Simulation summary

## FeSi-type CoSi
the RPA on the volume (on r²SCAN's orbitals) results
V0 (RPA): 10.92 A^3/atom